## TaAu2Zn (P4/mmm)
r2SCAN results
electric field gradient (EFG) V_zz at tantalum nuclei: 14.3 ×10²¹ V/m²
EFG asymmetry parameter η at the Ta site: 0.00
absolute value of the nuclear quadrupole coupling constant of tantalum: 1100 MHz
highest Ta NQR frequency: 236 MHz
electric field gradient (EFG) V_zz at zinc nuclei: -0.27 ×10²¹ V/m²
EFG asymmetry parameter η at the Zn site: 0.00

## Cs2SnTe4 (Pnma)
r²SCAN+rVV10 results
electric field gradient (EFG) V_zz at cesium nuclei: -3.84 ×10²¹ V/m²
EFG asymmetry parameter η at the Cs site: 0.98
absolute value of the nuclear quadrupole coupling constant of cesium: 0.319 MHz
highest Cs NQR frequency: 0.061 MHz
electric field gradient (EFG) V_zz at tin nuclei: -10.9 ×10²¹ V/m²
EFG asymmetry parameter η at the Sn site: 0.73

## PbGa2NpCl8 (P2/m)
r²SCAN+rVV10 results
electric field gradient (EFG) V_zz at lead nuclei: 14.3 ×10²¹ V/m²
EFG asymmetry parameter η at the Pb site: 0.99
electric field gradient (EFG) V_zz at gallium nuclei: 4.07 ×10²¹ V/m²
EFG asymmetry parameter η at the Ga site: 0.47
absolute value of the nuclear quadrupole coupling constant of gallium: 16.8 MHz
highest Ga NQR frequency: 8.72 MHz

## Y6Si2C (P21/c)
r2SCAN results
electric field gradient (EFG) V_zz at silicon nuclei: -1.99 ×10²¹ V/m²
EFG asymmetry parameter η at the Si site: 0.52
electric field gradient (EFG) V_zz at carbon nuclei: -0.58 ×10²¹ V/m²
EFG asymmetry parameter η at the C site: 0.75

## Sr3Ru4Sn4 (I-43m)
r2SCAN results
electric field gradient (EFG) V_zz at strontium nuclei: -11.9 ×10²¹ V/m²
EFG asymmetry parameter η at the Sr site: 0.00
absolute value of the nuclear quadrupole coupling constant of strontium: 87.9 MHz
highest Sr NQR frequency: 14.7 MHz
electric field gradient (EFG) V_zz at ruthenium nuclei: -2.46 ×10²¹ V/m²
EFG asymmetry parameter η at the Ru site: 0.00

## Tl2Mg(CO3)2 (R-3)
r²SCAN+rVV10 results
electric field gradient (EFG) V_zz at carbon nuclei: 2.98 ×10²¹ V/m²
EFG asymmetry parameter η at the C site: 0.00
electric field gradient (EFG) V_zz at oxygen nuclei: 11.9 ×10²¹ V/m²
EFG asymmetry parameter η at the O site: 0.93
absolute value of the nuclear quadrupole coupling constant of oxygen: 7.39 MHz
highest O NQR frequency: 1.98 MHz

## Ta4W3Al (Pmmm)
r2SCAN results
electric field gradient (EFG) V_zz at aluminum nuclei: 0.53 ×10²¹ V/m²
EFG asymmetry parameter η at the Al site: 0.79
absolute value of the nuclear quadrupole coupling constant of aluminum: 1.88 MHz
highest Al NQR frequency: 0.515 MHz

## Ti3Ru2Rh (P4/mmm)
r2SCAN results
electric field gradient (EFG) V_zz at ruthenium nuclei: 0.22 ×10²¹ V/m²
EFG asymmetry parameter η at the Ru site: 0.00
absolute value of the nuclear quadrupole coupling constant of ruthenium: 2.41 MHz
highest Ru NQR frequency: 0.723 MHz
electric field gradient (EFG) V_zz at rhodium nuclei: -3.46 ×10²¹ V/m²
EFG asymmetry parameter η at the Rh site: 0.00

## Sr2Ga3Al (P-6m2)
r2SCAN results
electric field gradient (EFG) V_zz at strontium nuclei: -0.82 ×10²¹ V/m²
EFG asymmetry parameter η at the Sr site: 0.00
absolute value of the nuclear quadrupole coupling constant of strontium: 6.05 MHz
highest Sr NQR frequency: 1.01 MHz
electric field gradient (EFG) V_zz at aluminum nuclei: 1.83 ×10²¹ V/m²
EFG asymmetry parameter η at the Al site: 0.00

## YbCN3H3 (P63/m)
r2SCAN results
electric field gradient (EFG) V_zz at carbon nuclei: 3.35 ×10²¹ V/m²
EFG asymmetry parameter η at the C site: 0.00
electric field gradient (EFG) V_zz at nitrogen nuclei: 6.30 ×10²¹ V/m²
EFG asymmetry parameter η at the N site: 0.37
absolute value of the nuclear quadrupole coupling constant of nitrogen: 3.12 MHz
highest N NQR frequency: 2.62 MHz

## SrSiF (R-3m)
r2SCAN results
electric field gradient (EFG) V_zz at fluorine nuclei: -0.34 ×10²¹ V/m²
EFG asymmetry parameter η at the F site: 0.00

## Ba6Ge2I3Cl (C2/m)
r²SCAN+rVV10 results
electric field gradient (EFG) V_zz at germanium nuclei: 2.24 ×10²¹ V/m²
EFG asymmetry parameter η at the Ge site: 0.57
absolute value of the nuclear quadrupole coupling constant of germanium: 10.6 MHz
highest Ge NQR frequency: 1.72 MHz
electric field gradient (EFG) V_zz at chlorine nuclei: -2.14 ×10²¹ V/m²
EFG asymmetry parameter η at the Cl site: 0.18

## Mn3GeN (I4/mcm)
r2SCAN results
electric field gradient (EFG) V_zz at germanium nuclei: -0.26 ×10²¹ V/m²
EFG asymmetry parameter η at the Ge site: 0.00
absolute value of the nuclear quadrupole coupling constant of germanium: 1.24 MHz
highest Ge NQR frequency: 0.206 MHz
electric field gradient (EFG) V_zz at nitrogen nuclei: 0.24 ×10²¹ V/m²
EFG asymmetry parameter η at the N site: 0.00

## KAs2Se4 (P-1)
r²SCAN+rVV10 results
electric field gradient (EFG) V_zz at potassium nuclei: -1.45 ×10²¹ V/m²
EFG asymmetry parameter η at the K site: 0.65
absolute value of the nuclear quadrupole coupling constant of potassium: 2.11 MHz
highest K NQR frequency: 1.13 MHz

## Cs6Br5Cl (C2/m)
r²SCAN+rVV10 results
electric field gradient (EFG) V_zz at chlorine nuclei: 0.094 ×10²¹ V/m²
EFG asymmetry parameter η at the Cl site: 0.01
absolute value of the nuclear quadrupole coupling constant of chlorine: 0.186 MHz
highest Cl NQR frequency: 0.093 MHz

## alpha-Fe2O(PO4)
r²SCAN+U results
electric field gradient (EFG) V_zz at phosphorus nuclei: -1.25 ×10²¹ V/m²
EFG asymmetry parameter η at the P site: 0.33

## CoAuSnSe3 (Cmcm)
r2SCAN results
electric field gradient (EFG) V_zz at cobalt nuclei: 2.03 ×10²¹ V/m²
EFG asymmetry parameter η at the Co site: 0.43
absolute value of the nuclear quadrupole coupling constant of cobalt: 20.6 MHz
highest Co NQR frequency: 4.32 MHz
electric field gradient (EFG) V_zz at tin nuclei: -12.9 ×10²¹ V/m²
EFG asymmetry parameter η at the Sn site: 0.93

## NbFeSi (Cmcm)
r2SCAN results
electric field gradient (EFG) V_zz at niobium nuclei: -2.34 ×10²¹ V/m²
EFG asymmetry parameter η at the Nb site: 1
absolute value of the nuclear quadrupole coupling constant of niobium: 18.1 MHz
highest Nb NQR frequency: 2.76 MHz
electric field gradient (EFG) V_zz at iron nuclei: -2.95 ×10²¹ V/m²
EFG asymmetry parameter η at the Fe site: 0.06

## Na2PH (Cmcm)
r2SCAN results
electric field gradient (EFG) V_zz at hydrogen nuclei: 1.70 ×10²¹ V/m²
EFG asymmetry parameter η at the H site: 0.00
absolute value of the nuclear quadrupole coupling constant of hydrogen: 0.117 MHz
highest H NQR frequency: 0.088 MHz

## LiCe2O2S2 (C2/m)
r2SCAN results
electric field gradient (EFG) V_zz at lithium nuclei: -0.29 ×10²¹ V/m²
EFG asymmetry parameter η at the Li site: 0.02
absolute value of the nuclear quadrupole coupling constant of lithium: 0.282 MHz
highest Li NQR frequency: 0.141 MHz
electric field gradient (EFG) V_zz at oxygen nuclei: 0.53 ×10²¹ V/m²
EFG asymmetry parameter η at the O site: 0.15

## Ba2BiScTi2O9 (Cmmm)
r2SCAN results
electric field gradient (EFG) V_zz at barium nuclei: 2.17 ×10²¹ V/m²
EFG asymmetry parameter η at the Ba site: 0.56
absolute value of the nuclear quadrupole coupling constant of barium: 12.4 MHz
highest Ba NQR frequency: 6.51 MHz
electric field gradient (EFG) V_zz at bismuth nuclei: -3.50 ×10²¹ V/m²
EFG asymmetry parameter η at the Bi site: 0.03

## V3Sb(PO4)6 (P1)
r2SCAN results
electric field gradient (EFG) V_zz at antimony nuclei: 1.29 ×10²¹ V/m²
EFG asymmetry parameter η at the Sb site: 0.35
absolute value of the nuclear quadrupole coupling constant of antimony: 17.0 MHz
highest Sb NQR frequency: 4.98 MHz

## Sr2FeAlO6 (P4/mmm)
r²SCAN+U results
electric field gradient (EFG) V_zz at aluminum nuclei: 1.81 ×10²¹ V/m²
EFG asymmetry parameter η at the Al site: 0.00
absolute value of the nuclear quadrupole coupling constant of aluminum: 6.42 MHz
highest Al NQR frequency: 1.92 MHz

## CuVO(SeO3)2 (P21/c)
r²SCAN+rVV10 results
electric field gradient (EFG) V_zz at copper nuclei: -13.5 ×10²¹ V/m²
EFG asymmetry parameter η at the Cu site: 0.19
absolute value of the nuclear quadrupole coupling constant of copper: 72.0 MHz
highest Cu NQR frequency: 36.2 MHz
electric field gradient (EFG) V_zz at vanadium nuclei: 2.42 ×10²¹ V/m²
EFG asymmetry parameter η at the V site: 0.20